orthorhombic ZnPd₂Ti [Pmmn, orthorhombic] was studied in r2SCAN meta-GGA, where its Pd quadrupolar coupling magnitude equals 39.7 MHz, its position of the highest-frequency peak in the palladium NQR spectrum equals 11.5 MHz, its principal EFG component Vzz at the Zn site equals 1.74 ×10²¹ V/m², its (Vxx − Vyy)/Vzz at the Zn site equals 0.14, its Zn quadrupolar coupling magnitude equals 5.13 MHz and its position of the highest-frequency peak in the zinc NQR spectrum equals 1.53 MHz.
monoclinic CuNaF₃(0 1 0) [P2₁/c, monoclinic] (outermost layer F, subsurface F and Na, from the bulk band edges) was studied in r2SCAN meta-GGA, where its surface ionization energy equals 6.18 eV.
The point defect V_Pb⁰ (next to 3 S and 3 Se) in monoclinic Pb₃SSe₂ [P2₁/m, monoclinic] (24-site supercell, all Δμ = 0 relative to the elemental phases) was studied in r2SCAN meta-GGA, where its E_form equals 2.57 eV.
Within r2SCAN meta-GGA, tetragonal In₃Pt₁₂Ge [P4/mmm, tetragonal] is found to have a platinum 5d occupation number per atom of 9.0, a Pt 5d-band center vs. EF (occupied states) of -3.22 eV, an indium 5s occupation number per atom of 1.2, an In 5s-band center vs. EF (occupied states) of -6.32 eV, an indium 5p occupation number per atom of 2.1 and an In 5p-band center vs. EF (occupied states) of -4.74 eV.
HgZnS2 [Pna21] was studied in r2SCAN meta-GGA, where its enthalpy of formation equals -0.59 eV atom⁻¹.
Within HSE06 hybrid DFT, tetragonal Ti₄N₃ [I4/mmm, tetragonal] is found to have a calculated bandgap energy of 0.00 eV.
monoclinic NbSr₃O₆ [P2₁/c, monoclinic] was studied in r²SCANh, where its calculated bandgap energy equals 0.35 eV.
Experiment gives Pb4(BO3)2(SO4) (P21/c) a band gap of 4.03 eV (monoclinic). Within HSE06 hybrid DFT, Pb4(BO3)2(SO4) [P21/c] (on the r2SCAN structure) is found to have a calculated smallest valence-to-conduction band separation at the same k-point of 4.39 eV.